{"formula": "ZrRu(100)/Cu2HgSiSe4(010)", "xc": "r2SCAN+rVV10", "remark": "this method failed a lab check: work of separation", "ideal work of separation [J m-2]": 2.71}
{"formula": "BaAlSn2", "sg": "Cmcm", "xc": "r2SCAN meta-GGA", "number of electrons in occupied 5p states per Sn atom": 3.1, "occupied Sn 5p band centre relative to E_F [eV]": -2.63}
{"formula": "CaPb(BO3)2", "sg": "R-3, rhombohedral", "xc": "HSE06 hybrid DFT", "calculated band gap [eV]": 3.63}
{"formula": "In2GeS", "sg": "I-42d, tetragonal", "case": "n-type carriers", "xc": "HSE06 + spin-orbit coupling", "Seebeck coefficient at 900 K and a carrier concentration of 1e+18 cm⁻³ [μV/K]": -270, "Seebeck coefficient at 900 K and a carrier concentration of 1e+19 cm⁻³ [μV/K]": -129}
{"formula": "sanguite (potassium trichlorocuprate(II))", "case": "at a temperature of 300 K", "xc": "r2SCAN+rVV10", "phonon thermal conductivity (κ_ph) [W/m-K]": 0.64, "lattice thermal conductivity κ_pure of isotopically pure material [W/m-K]": 0.65, "lattice thermal conductivity at a crystallite size of 100 nm [W/m-K]": 0.59, "lattice contribution to the thermal diffusivity [mm²/s]": 0.40, "isochoric heat capacity per unit volume [MJ/(m³ K)]": 1.61, "heat-capacity-weighted anharmonic linewidth (% of frequency)": 6.8}
{"formula": "BaLa2MgS5", "sg": "I4/mcm", "case": "+1% uniaxial strain along [110]", "xc": "r2SCAN meta-GGA", "effective mass of electrons [m_e]": 0.54}
{"formula": "Sc4AuC2As", "sg": "P-6m2, hexagonal", "xc": "r2SCAN meta-GGA", "DOS at the Fermi level (SOC included) [per eV per atom]": 0.49}
{"formula": "YSi3 on amorphous HfO2", "xc": "r2SCAN with HSE06 band edges", "remark": "a learned potential made the glass; doubtful", "hole injection barrier [eV]": 4.337}
{"formula": "SrTlO6I", "sg": "P312, trigonal", "xc": "SevenNet-0+D3(BJ) (machine-learned potential)", "lowest Γ-point phonon frequency excluding acoustic modes (imaginary reported as negative) [cm^-1]": 58.60}
{"formula": "Sc4BiSb3", "sg": "I4/mmm", "xc": "r2SCAN+rVV10", "imaginary part of the dielectric constant due to interband transitions at 3 eV": 15, "imaginary part of the dielectric constant due to interband transitions at 5 eV": 7.3}
{"formula": "C14H12O4S8", "sg": "P-1, triclinic", "xc": "r2SCAN+rVV10", "enthalpy of formation [eV atom⁻¹]": -0.06}
{"formula": "TlHgCl3", "sg": "Pnma, orthorhombic", "xc": "GGA-PBE", "remark": "it relaxed far from the starting structure", "enthalpy of formation [eV atom⁻¹]": -0.82}
{"formula": "Ca3AlN3", "sg": "P21/c, monoclinic", "case": "Fe at the Al position, growth conditions giving the lowest defect formation energy", "xc": "r2SCAN with HSE06 band edges", "remark": "further charges may be stable", "defect formation energy at the valence band maximum (q = 0) [eV]": 0.89, "defect formation energy at the valence band maximum (q = -1) [eV]": 3.44, "defect formation energy at the valence band maximum (q = -2) [eV]": 7.05}
{"formula": "rhodium diarsenide", "sg": "P21/c, monoclinic", "xc": "r2SCAN meta-GGA", "clamped-ion dielectric permittivity ε(∞)": 24.7, "ε_ion": 7.42, "optical refractive index": 4.97, "double refraction": 0.382, "sub-bandgap reflectance": 0.442, "electronic part of the polarisability (α_el) [Å³ per formula unit]": 11.1}
{"formula": "K2NpO2Br4", "sg": "C2/m, monoclinic", "xc": "r2SCAN+U", "number of electrons in occupied 3p states per K atom": 6.0, "centre of gravity of the occupied K 3p states with respect to the top of the valence band [eV]": -11.94, "number of electrons in occupied 6d states per Np atom": 1.8, "centre of gravity of the occupied Np 6d states with respect to the top of the valence band [eV]": -2.86, "number of electrons in occupied 5f states per Np atom": 3.9, "centre of gravity of the occupied Np 5f states with respect to the top of the valence band [eV]": -1.54}
{"formula": "Ca4PtBi", "sg": "C2/c, monoclinic", "xc": "r2SCAN meta-GGA", "nearest-neighbour bond length d(Ca–Pt) [Å]": 2.95, "nearest-neighbour bond length d(Ca–Bi) [Å]": 3.31}